Simulation summary

Nb2Se3Te (space group P-6m2); rVV10; lowest zone-centre optic mode frequency (negative when imaginary) 11.17 cm⁻¹
Co5NiTi (space group P4/mmm); PET-OMat-S (machine-learned potential); lowest zone-centre optic mode frequency (negative when imaginary) 108.0 cm⁻¹
Nb3S5Te (space group Cm); rVV10; lowest zone-centre optic mode frequency (negative when imaginary) 107.6 cm⁻¹
Zn3BeTe4 (space group P3m1); SevenNet-0 (machine-learned potential); lowest zone-centre optic mode frequency (negative when imaginary) 32.86 cm⁻¹
Sc2InN3 (space group P-3m1), at 2 GPa; DFT-r2SCAN; lowest zone-centre optic mode frequency (negative when imaginary) 127.4 cm⁻¹; average lattice thermal conductivity at room temperature 15.27 W m⁻¹ K⁻¹; lattice thermal conductivity κ⊥ (normal to c) at room temperature 16.90 W m⁻¹ K⁻¹; lattice contribution to the c-axis thermal conductivity at room temperature 12.02 W m⁻¹ K⁻¹; average κL at room temperature (isotopically pure) 15.29 W m⁻¹ K⁻¹
Au5GaP (space group P4/mmm); DFT-HSE06; lowest zone-centre optic mode frequency (negative when imaginary) 28.79 cm⁻¹
Zn2RuLa3 (space group P4/mmm), -1.6% biaxial strain in the (001) plane; HISS; lowest zone-centre optic mode frequency (negative when imaginary) 56.34 cm⁻¹
Ag3Zr6TiHf2 (space group Cmmm), +3% biaxial strain in the (001) plane; DFT-r2SCAN; lowest zone-centre optic mode frequency (negative when imaginary) 71.29 cm⁻¹
AlInPSb (space group R3m), on the lattice of InGaPSb; DFT-PBEsol; lowest zone-centre optic mode frequency (negative when imaginary) 29.73 cm⁻¹
N (space group P6_3/mmc), at 0.5 GPa; PBEsol+D3(BJ); lowest zone-centre optic mode frequency (negative when imaginary) -59.89 cm⁻¹
InAl2P2As (space group I-4m2), -3.6% uniaxial strain along [110]; DFT-PBEsol; lowest zone-centre optic mode frequency (negative when imaginary) 74.74 cm⁻¹; average lattice thermal conductivity at room temperature 24.54 W m⁻¹ K⁻¹; lattice thermal conductivity κ⊥ (normal to c) at room temperature 27.91 W m⁻¹ K⁻¹; average κL at room temperature (isotopically pure) 24.60 W m⁻¹ K⁻¹
Mo9W2Nb (space group Immm), +1.5% biaxial strain in the (010) plane, other dimensions held; PET-OMat-S (machine-learned potential); lowest zone-centre optic mode frequency (negative when imaginary) 124.4 cm⁻¹
Ti2S3 (space group C2/m); DFT-r2SCAN; lowest zone-centre optic mode frequency (negative when imaginary) 90.77 cm⁻¹
C10H12N2 (space group P-1); r2SCAN+D3(BJ); lowest zone-centre optic mode frequency (negative when imaginary) 51.52 cm⁻¹
Li2SiS3 (space group Cmc2_1); DFT-r2SCAN; lowest zone-centre optic mode frequency (negative when imaginary) 93.90 cm⁻¹; one-third of the trace of the high-frequency dielectric tensor 4.057; direction-averaged n(0) 2.014
Sn3HfSSe7 (space group P3m1), +1.2% biaxial strain in the (0001) plane; rVV10; lowest zone-centre optic mode frequency (negative when imaginary) 14.94 cm⁻¹
SnCuNi2 (space group I4/mmm), +1% biaxial strain in the (001) plane; DFT-r2SCAN; lowest zone-centre optic mode frequency (negative when imaginary) 149.6 cm⁻¹
Cu3AsS2Se2 (space group C2); DFT-r2SCAN; lowest zone-centre optic mode frequency (negative when imaginary) 66.69 cm⁻¹
Sn2PtFeNb2 (space group I-42d), -3% biaxial strain in the (100) plane; DFT-PBEsol; lowest zone-centre optic mode frequency (negative when imaginary) 99.93 cm⁻¹
V2ZrC2 (space group Immm); DFT-PBEsol; lowest zone-centre optic mode frequency (negative when imaginary) 187.5 cm⁻¹
CsRbK2I4 (space group P2/m); DFT-HSE06; lowest zone-centre optic mode frequency (negative when imaginary) 26.13 cm⁻¹
Ge6SSe4Te (space group P3m1); PET-OMat-S (machine-learned potential); lowest zone-centre optic mode frequency (negative when imaginary) 30.56 cm⁻¹; average lattice thermal conductivity at room temperature 1.558 W m⁻¹ K⁻¹; lattice thermal conductivity κ⊥ (normal to c) at room temperature 1.887 W m⁻¹ K⁻¹; lattice contribution to the c-axis thermal conductivity at room temperature 0.900 W m⁻¹ K⁻¹; average κL at room temperature (isotopically pure) 1.574 W m⁻¹ K⁻¹
B3As2Sb (space group Imm2), -1.2% biaxial strain in the (010) plane; DFT-PBEsol; lowest zone-centre optic mode frequency (negative when imaginary) 139.4 cm⁻¹
Ge3Si3C2 (space group Pmm2), at 6 GPa; DFT-r2SCAN; lowest zone-centre optic mode frequency (negative when imaginary) 89.57 cm⁻¹